| crystal | symmetry | method | result |
|---|---|---|---|
| Hg2Pb3SSe4 | R3m | r2SCAN+SOC | unit cell volume (hexagonal axes) 1024 Å³; number of atoms in the cell 30 |
| Cd6Se2TeS3 | P1 | GAM | unit cell volume (12 atoms) 362.2 Å³ |
| AgRuW2 | P4/mmm | PET-OMat-S (machine-learned potential) | unit cell volume (Z = 1) 62.15 Å³ |
| Au5Si3 | Pnc2 | r2SCAN | unit cell volume 293.6 Å³; number of formula units Z 2 |
| PdAgTe3 | P-1 | r2SCAN+rVV10 | unit cell volume (10 atoms) 259.4 Å³ |
| Mo5Nb | Cmmm | r2SCAN | unit cell volume (12 atoms) 192.0 Å³ |
| stannite copper cadmium tin selenide | I-42m | BLYP | unit cell volume (Z = 2) 434.2 Å³ |
| BaSrCa6Se8 | Imm2 | PET-OMat-S (machine-learned potential) | unit cell volume 919.2 Å³; number of atoms in the cell 32 |
| MoWO4 | Cm | PET-OMAD-S+D3(BJ) (machine-learned potential) | unit cell volume 134.3 Å³; number of atoms in the cell 12 |
| AlIn4P3As2 | Imm2 | LDA | unit cell volume 490.5 Å³; number of formula units Z 2; volume per atom 24.53 Å³ |
| Mo2Hf4BN | P-3m1 | PET-OMat-S (machine-learned potential) | unit cell volume 128.5 Å³; number of atoms in the cell 8 |
| BaSb2 | P21/m | PBE | unit cell volume 219.0 Å³; number of formula units Z 2 |